Simulation summary

Q: What does r²SCAN give for magnesium orthostannate in Pbam?
A: The avg. on-site spring constant k of Mg is 165 N/m, the avg. on-site spring constant k of Sn is 466 N/m and the avg. on-site spring constant k of O is 216 N/m.

Q: What does r²SCAN+U give for Ba3Mn2O6 in I4/mmm?
A: The avg. on-site spring constant k of Ba is 111 N/m, the avg. on-site spring constant k of Mn is 237 N/m and the avg. on-site spring constant k of O is 100 N/m.

Q: What does r²SCAN give for gallium orthotantalate in Cmmm?
A: The avg. on-site spring constant k of Ga is 237 N/m, the avg. on-site spring constant k of Ta is 487 N/m and the avg. on-site spring constant k of O is 239 N/m.

Task: estimate the r²SCAN+rVV10 result for Sb2Se2S in R-3m.
Answer: avg. on-site spring constant k of Sb 80 N/m, avg. on-site spring constant k of Se 75 N/m and avg. on-site spring constant k of S 57 N/m